Computed values

## Li2ZnO2 (No. 164)
r²SCAN results
unit cell volume: 42.90 Å³
number of atoms in the cell: 5
volume per atom: 8.580 Å³

## antiperovskite Li3HS
r2SCAN+D4 results
unit cell volume: 53.85 Å³
number of atoms in the cell: 5
volume per atom: 10.77 Å³

## indium monosulfide (No. 140)
PBE results
unit cell volume (Z = 8): 424.6 Å³

## CaPbTeS (No. 123)
MS0 results
volume of the conventional unit cell (4 atoms): 119.1 Å³

## W2Al (P42/mnm)
PBE results
conventional cell volume: 461.6 Å³
number of formula units Z: 10

## Sn2SSe (No. 166)
PBEsol results
cell volume (hexagonal axes): 299.8 Å³
number of formula units Z: 3
volume per atom: 24.98 Å³

## Hf3ZrS3Se5 (Cm)
r2SCAN+D3(BJ) results
unit cell volume (24 atoms): 579.6 Å³

## MnCoPt2Ni2 (No. 10)
PET-OMat-S (machine-learned potential) results
volume of the unit cell (6 atoms): 77.71 Å³

## RhCu (Pmma)
PBE results
unit-cell volume: 53.14 Å³
number of atoms in the cell: 4

## KLaF4 (Pnma)
r²SCAN results
unit-cell volume: 378.7 Å³
number of atoms in the cell: 24
volume per atom: 15.78 Å³

## Mn3P (No. 82)
PBEsol results
cell volume V (Z = 8): 336.6 Å³
volume per atom: 10.52 Å³

## ordered Mg0.8Cd0.2S (No. 160)
r²SCAN results
conventional cell volume (hexagonal axes, 30 atoms): 694.5 Å³
volume per atom: 23.15 Å³

## CaIrGeH (P4/nmm)
r²SCAN results
volume of the conventional unit cell: 128.9 Å³
number of formula units Z: 2
volume per atom: 16.11 Å³

## L12 Fe3Ge
PBEsol results
unit cell volume (4 atoms): 46.54 Å³

## SrOsF6 (No. 2)
r²SCAN results
unit cell volume (8 atoms): 103.8 Å³

## Li2SiF6 (R3)
HSE06 results
unit cell volume (hexagonal axes): 277.3 Å³
number of atoms in the cell: 27

## Cs4PtTe (P4/mmm)
r²SCAN results
volume of the conventional unit cell (Z = 1): 312.4 Å³
volume per atom: 52.06 Å³

## delta-titanium nitride
PBEsol results
unit-cell volume: 74.31 Å³
number of formula units Z: 4

## Cu2Ge3Se5 (No. 166)
PET-MAD-S 1.6 (machine-learned potential) results
cell volume V (hexagonal axes, Z = 3): 583.2 Å³

## NbSnS4 (No. 10)
PBE+D3(BJ) results
unit-cell volume (Z = 1): 126.2 Å³

## C7H11KO9S (No. 2)
r2SCAN+rVV10 results
unit cell volume: 557.4 Å³
number of formula units Z: 2

## rutile TiO2 (P42/mnm)
PBEsol results
volume of the conventional unit cell (6 atoms): 62.10 Å³

## VWIrRh5 (No. 38)
MS-B86bl results
cell volume V: 220.1 Å³
number of atoms in the cell: 16

## anti-La2O3-type magnesium nitride
PET-OMAD-S (machine-learned potential) results
unit cell volume (Z = 1): 57.57 Å³
volume per atom: 11.51 Å³

## GdHoO2Se (P3m1)
r²SCAN results
unit cell volume: 87.30 Å³
number of formula units Z: 1

## Co3NiGeSi3 (No. 6)
MACE-MPA-0 (machine-learned potential) results
unit cell volume: 97.10 Å³
number of atoms in the cell: 8

## C16H24Cl4CuN2 (No. 5)
rVV10 results
volume of the unit cell (94 atoms): 992.6 Å³

## MgScSe2 (No. 166)
r²SCAN results
cell volume V (hexagonal axes): 245.6 Å³
number of formula units Z: 3
volume per atom: 20.47 Å³

## TiPt2Au (No. 123)
r²SCAN results
cell volume (Z = 1): 63.80 Å³

## Ba6O5F (C2/m)
r²SCAN results
unit-cell volume: 509.1 Å³
number of formula units Z: 2

## L12 Fe3Pt (Pm-3m)
r²SCAN results
volume of the unit cell (Z = 1): 52.56 Å³

## Ag2Zn5 (No. 12)
r²SCAN results
unit cell volume (14 atoms): 208.2 Å³
volume per atom: 14.87 Å³